Calculated properties

We ran r2SCAN meta-GGA on tetragonal Cr₄Ni₁₅Zn (P4/mmm, no. 123) and found that its ρλ figure of merit along the worst transport axis is 27.3 ×10⁻¹⁶ Ω m² and its degree of spin polarization of the current is 16 %.
We ran r2SCAN+rVV10 with HSE06 band edges on S vacancy in Ag2SnTe2S (Cmc21) (remark: further charges may be stable) and found that its (−1/−2) defect level above the top of the valence band is 0.21 eV and its (−1/−2) defect level below the bottom of the conduction band is 0.38 eV.
When monoclinic Mn₄Al₃ (C2/m, no. 12) is calculated with r2SCAN meta-GGA, the elastic tensor component C46 is 3.8 GPa.
We ran r2SCAN+D4, for the best-conducting or the mean polarisation on triclinic Lu₂Hg₉Ge₄F₂₄ (P1̄, no. 2) (wavelength: 633, thickness: 10) and found that its ħω_p of the lowest plasmon (most conductive polarisation or polarisation average) is 4.29 eV.
We ran r2SCAN + spin-orbit coupling on cubic CrCoRuGa (F4̄3m, no. 216) and found that its orbital magnetic moment of cobalt with spins along [1 1̄ 1] is 0.040 μ_B.
We ran r2SCAN meta-GGA on orthorhombic MoNi₄Ru (Cmcm, no. 63) and found that its Mo magnetic moment is -0.03 μ_B and its Ru magnetic moment is 0.09 μ_B.
We ran r2SCAN meta-GGA on pyrite-type rhodium dioxide and found that its elastic tensor component C11 is 467 GPa, its elastic tensor component C12 is 195 GPa and its elastic tensor component C44 is 159 GPa.
We ran vdW-DF-cx on monoclinic Bi₃SbTe₂(010) surface (C2/c, no. 15) (film 20.9 angstroms in thickness) and found that its DOS within ~0.2 eV of EF is 0.527 states/eV per atom.
We ran r2SCAN+rVV10 on orthorhombic CsNb₄Br₁₁ (Pmma, no. 51) and found that its elastic shear modulus is 16.6 GPa, its Young's modulus is 41.9 GPa, its negative ratio of transverse to axial strain is 0.26, its ρ is 5.30 g cm⁻³, its bulk modulus under hydrostatic loading is 25.7 GPa and its A^U is 2.3.
When orthorhombic Ca₃Hf₂O₇ (Cmcm, no. 63) is calculated with r2SCAN meta-GGA, the average volume per atom is 13.4 A^3/atom.
We ran SevenNet-0 (machine-learned potential) on rhombohedral MnIr₂Al₄ (R3̄m, no. 166) and found that its softest optical mode frequency at q = 0 (negative if unstable) is 78.68 cm^-1.
We ran HSE06 hybrid DFT on Hg2W9O27 (P-62m) and found that its heat of formation is -1.95 eV atom⁻¹.
We ran r2SCAN+rVV10 on rhombohedral niobium ditelluride (R3m, no. 160) and found that its elastic tensor component C11 is 104 GPa, its elastic tensor component C12 is 32.2 GPa, its elastic tensor component C13 is 11.9 GPa, its elastic tensor component C33 is 36.8 GPa, its elastic tensor component C44 is 14.9 GPa and its elastic tensor component C14 is 3.6 GPa.
We ran r2SCAN+rVV10 on triclinic TlAg₂PtBr₈ (P1̄, no. 2) and found that its mean net atomic charge of Tl from Bader analysis is 0.83 e, its mean net atomic charge of Ag from Bader analysis is 0.55 e, its mean net atomic charge of Pt from Bader analysis is 0.65 e and its mean net atomic charge of Br from Bader analysis is -0.32 e.
When hexagonal La(0001) deposited on cubic Si(111) is calculated with r2SCAN+rVV10, the shortest film–substrate distance is 3.15 Å.
When orthorhombic Hf₂Al₅Si₃ (Cmcm, no. 63) is calculated with the learned potential PET-MAD, at its own relaxed structure and not DFT's, the volume after relaxation with a machine learning potential is 18.06 A^3/atom, the formation energy from a machine learning potential at its own optimized geometries is -0.206 eV atom⁻¹ and the energy relative to competing phases from a machine-learning potential at its own optimized geometries is 140 meV per atom.
We ran r2SCANh on monoclinic Ca₅MgSSe₅ (Cm, no. 8) and found that its calculated lowest direct bandgap is 3.862 eV.
When cubic AuMgCuZn (F4̄3m, no. 216) is calculated with r2SCAN meta-GGA, the DOS within ~0.2 eV of EF is 0.250 states/eV per atom, the average Fermi velocity is 13.18 10⁵ m/s, the direction-averaged ωp is 8.772 eV and the direction-averaged ρλ is 8.528 10⁻¹⁶ Ω m².
We ran r2SCAN meta-GGA on cubic VOs (Pm3̄m, no. 221) and found that its ρ is 14.69 g cm⁻³, its formation energy with respect to competing phases is 13 meV per atom, its cohesive energy is 6.72 eV atom⁻¹ and its N(EF) is 0.76 per eV per atom.
When monoclinic Ba₅YN₆ (C2/m, no. 12) is calculated with v2-sregTM, the DOS within ~0.4 eV of EF is 1.183 states/eV per atom.
We ran r2SCAN+rVV10 on KMnPuS3 (Cmcm) and found that its magnetic moment per atom is 0.00 Bohr magnetons per atom.
When monoclinic Ac₂HgOsO₈ (C2/m, no. 12) is calculated with r2SCAN meta-GGA, the average volume per atom is 16.0 A^3/atom.
When tetragonal SrMg₂AuSi (I4mm, no. 107) is calculated with r2SCAN meta-GGA, the mean Bader basin volume V_Bader of Sr is 19.9 Å³, the mean Bader basin volume V_Bader of Mg is 7.5 Å³, the mean Bader basin volume V_Bader of Au is 41.7 Å³ and the mean Bader basin volume V_Bader of Si is 38.2 Å³.
When monoclinic Ga₈O₅(BO₄)(BO₃)₃ (Cm, no. 8) is calculated with r2SCAN meta-GGA, the lattice thermal conductivity along the most conductive direction at 300 K (BTE, r2SCAN) is 7.26 W/m-K and the increase in κL from natural abundance to isotopically pure at 300 K in r2SCAN is 0.56 %.
When tetragonal Na₄PbS₄ (P4̄2₁c, no. 114) is calculated with r2SCAN meta-GGA, the Pb–S nearest-neighbor distance is 2.51 Å and the Na–S nearest-neighbor distance is 2.80 Å.
When P migration by the vacancy mechanism in CdTe (F-43m) (zinc-blende, on Te's site, paired with a vacancy of Te, charge +1) is calculated with r2SCAN meta-GGA, the energy barrier for three-dimensional migration is 1.83 eV and the highest transition state energy for dopant hopping is 1.83 eV.
When the point defect C_O in gamma-magnesium orthogermanate (sublattice concentration 1/32) is calculated with HSE06 hybrid DFT, the calculated widest band gap in the vicinity of the Fermi level is 3.781 eV, the calculated HOMO-LUMO energy gap ΔEHL is 3.781 eV and the total magnetic moment per cell is 2 μ_B. Measurements on Mg2GeO4 (spinel, Fd-3m) find an optical gap of 5.1 eV (film, spectroscopic ellipsometry).
When rhombohedral HgAl₂O(BO₃)₂ (R32, no. 155) is calculated with r2SCAN meta-GGA, the elastic shear modulus is 33 GPa and the Young's modulus is 91 GPa.
We ran r2SCAN meta-GGA on CeZnGe (P63/mmc) and found that its unsigned quadrupole coupling constant (QCC) of Ge is 20.8 MHz and its highest Ge NQR frequency is 3.47 MHz.
We ran r2SCAN+U shifted to the HSE06 gap on tetragonal Mg₃₀NiAlO₃₂ (P4/mmm, no. 123) and found that its long-wavelength refractive index is 1.71, its electronic dielectric constant is 2.91, its refractive index at 589 nm is 1.72, its optical anisotropy Δn in the long-wavelength limit is 0.011, its birefringence (λ = 589 nm) is 0.014 and its absorption threshold for vertical transitions at α = 1 μm⁻¹ is 5.73 eV.
We ran r2SCAN meta-GGA on hexagonal YRhSb (P6̄2m, no. 189) and found that its ρλ figure of merit along the worst transport axis is 36.6 ×10⁻¹⁶ Ω m².
We ran r2SCAN+rVV10 with HSE06 band edges on a bilayer with MoSeS on top of In2Se3-oct (remark: this method failed a lab check: barrier for holes) and found that its ΔEv (bottom layer relative to the top layer) is -0.514 eV.